## Mg3Sn2 [R-3c]
DFT (r2SCAN) results
⟨V_Bader⟩(Mg): 8.4 Å^3
⟨V_Bader⟩(Sn): 50.2 Å^3

## CaHfAs2 [R-3m]
DFT (r2SCAN) results
maximum ρλ over the transport axes: 94.1 ×10⁻¹⁶ Ω m²

## Mn2Ga2Ge [C2/m], (100) surface plane
DFT (r2SCAN) results
surface formation energy: 1.14 J m-2

## ZnRhTeO6 [P-31c]
DFT (r2SCAN) results
magnetic Curie temperature: 168 K
mean-field ordering temperature: 237 K
Curie-Weiss temperature θ_CW: 237 K
spin wave (SW) bandwidth W_SW: 178 meV

## CuAlTeS [Cc]
DFT (r2SCAN) results
atomic volume: 22.5 Å^3/atom

## bilayer with HgI2 on top of SnS
r2SCAN+rVV10 with HSE06 band edges results
band offset CBM(HgI2) − CBM(SnS): -0.870 eV

## Ge2ON2 [Cmc21], neutral Ge vacancy, Ge-rich
DFT (r2SCAN) results
change in total magnetization: 0.0 μ_B

## TiTa2B4 [Immm]
DFT (r2SCAN) results
σ_abs/V for a small spherical nanoparticle in water at λ = 400–700 nm: 13 μm²/μm³
σ_abs/V for a small spherical nanoparticle in water at λ = 700–1350 nm: 4.9 μm²/μm³